{"compound": "SrSnF₄", "space_group": "P4/nmm", "system": "n-type conduction", "method": "r2SCAN + spin-orbit coupling", "absolute Seebeck coefficient S(T = 300 K) at doping level N = 1e+18 cm⁻³ [uV/K]": -577, "absolute Seebeck coefficient S(T = 300 K) at doping level N = 1e+19 cm⁻³ [uV/K]": -379, "absolute Seebeck coefficient S(T = 300 K) at doping level N = 1e+20 cm⁻³ [uV/K]": -182, "absolute Seebeck coefficient S(T = 300 K) at doping level N = 1e+21 cm⁻³ [uV/K]": -31}
{"compound": "tetragonal CuGaTe₂ (110)/cubic CdS (110) heterointerface", "method": "r2SCAN+rVV10", "remark": "this method missed its lab check", "conduction band offset of the film with respect to the substrate [eV]": 0.81}
{"compound": "SnCl₃", "space_group": "C2/m", "system": "at 8 GPa", "method": "PBEsol+D3", "remark": "doubtful: the cells may differ in a second way, such as a distortion that only some of them made, so their differences needn't come from the stated change; without LO-TO splitting", "top zone-centre optical mode [cm⁻¹]": 367}
{"compound": "Ag₂F₅", "space_group": "C2/m", "method": "r²SCAN", "elastic tensor component C44 [GPa]": 12.7, "elastic tensor component C55 [GPa]": 15.3, "elastic tensor component C66 [GPa]": 7.2, "elastic tensor component C15 [GPa]": 3.0, "elastic tensor component C25 [GPa]": 14.1, "elastic tensor component C35 [GPa]": 7.2}
{"compound": "ScTi₂O₅", "space_group": "Cc", "method": "r2SCAN+U", "electron eff. mass (7° off the (100) normal) [m_0]": 5.0, "electron mass 7° off the c-axis [m_0]": 6.5, "electron effective mass m_e* along the b direction [m_0]": 7.6}
{"compound": "AgBiTeO₆", "space_group": "P3̄1c", "method": "r²SCAN", "average Bader volume of Ag [Å3]": 18.6, "average Bader volume of Bi [Å3]": 13.4, "average Bader volume of Te [Å3]": 8.9, "average Bader volume of O [Å3]": 14.5}
{"compound": "LaNbO3(TeO3)", "space_group": "P-1", "system": "electrons", "method": "r2SCAN + spin-orbit coupling", "remark": "The electrons are so heavy that they may hop rather than move in bands, which the calculation assumes", "absolute Seebeck coefficient S(T = 300 K) at doping level N = 1e+18 cm⁻³ [uV/K]": -715, "absolute Seebeck coefficient S(T = 300 K) at doping level N = 1e+19 cm⁻³ [uV/K]": -517, "absolute Seebeck coefficient S(T = 300 K) at doping level N = 1e+20 cm⁻³ [uV/K]": -318, "absolute Seebeck coefficient S(T = 300 K) at doping level N = 1e+21 cm⁻³ [uV/K]": -118}
{"compound": "Hf2WAu", "space_group": "P4/mmm", "method": "GGA-PBEsol", "wavenumber of the lowest-lying optical phonon at the Brillouin zone centre (negative if imaginary) [cm⁻¹]": 96.30}
{"compound": "Ba₄Se₃S", "space_group": "R3̄m", "method": "r2SCAN+rVV10", "elastic tensor component C11 [GPa]": 72.5, "elastic tensor component C12 [GPa]": 22.7, "elastic tensor component C13 [GPa]": 31.0, "elastic tensor component C33 [GPa]": 64.1, "elastic tensor component C44 [GPa]": 33.4, "elastic tensor component C14 [GPa]": -11.7}
{"compound": "α-quartz SiO2", "space_group": "P3221", "system": "C on O's site next to P on Si's site", "method": "r²SCAN", "remark": "C_O–P_Si(-1) is lower with its parts further apart; C_O–P_Si(-3) has rearranged away from the named sites; the host may rearrange around C_O–P_Si(-3); C_O–P_Si(-3) may not be converged; at or just beyond a band edge in HSE06", "trap level E_t − E_v (-/3-) [eV]": 6.98}
{"compound": "YCoGe₂", "space_group": "Cmcm", "method": "r²SCAN", "s11(0 K) [1/TPa]": 7.49, "s22(0 K) [1/TPa]": 8.55, "s33(0 K) [1/TPa]": 8.96, "s12(0 K) [1/TPa]": -1.98, "s13(0 K) [1/TPa]": -1.63, "s23(0 K) [1/TPa]": -4.40}
{"compound": "GaAl₃P₄", "space_group": "P4̄3m", "system": "P vacancy, in the growth that favours it most", "method": "r2SCAN with HSE06 band edges", "remark": "further charges may be stable", "ΔH_f (E_F = E_VBM + E_g/2) [eV]": 3.09}
{"compound": "PbFeCr₂F₈", "space_group": "P1̄", "method": "r2SCAN+U", "NN Cr–F separation [Å]": 1.96, "NN Fe–F separation [Å]": 2.03, "NN Pb–F separation [Å]": 2.44}
{"compound": "ScTi2N3", "space_group": "Immm", "system": "dilute Cu solute", "method": "r²SCAN", "remark": "it replaces Ti", "heat of solution ΔH_sol at the solubility limit [eV]": 1.80, "volume difference relative to the pure host [Å³ per solute atom]": 1.5}
{"compound": "HfZrS₆", "space_group": "Pm", "method": "r2SCAN+rVV10 and r2SCAN", "Raman shift of the strongest line [cm⁻¹]": 536, "area % of the strongest Raman peak": 35, "absolute Raman scattering efficiency of the strongest line [×10⁻⁹ per cm per sr]": 2800, "Raman scattering efficiency dS/dΩ summed over all modes [×10⁻⁹ per cm per sr]": 8100, "isotropic average of the electronic dielectric tensor": 6.89}
{"compound": "Pd₂Ag₂Al", "space_group": "I4/mmm", "method": "GGA-PBEsol", "bulk modulus B [GPa]": 148}